Formula	Symmetry	Method	Result
B₂Cu₂SSe₃	No. 5	the study of doping limits (r²SCAN, against HSE06's band edges)	n-type doping limit (E_CBM − EF) 1.85 eV; p-type doping limit above the VBM -1.00 eV; minimum of the electron and hole doping limits -1.00 eV
Ba5Ta4O15	P-3m1	the study of doping limits (r²SCAN, against HSE06's band edges)	n-type doping limit (E_CBM − EF) -0.05 eV; p-type doping limit above the VBM 1.26 eV
AgInTe₄Zn₂	No. 121	the study of doping limits (r²SCAN+rVV10, against HSE06's band edges)	n-type doping limit (E_CBM − EF) 0.56 eV; p-type doping limit above the VBM 0.25 eV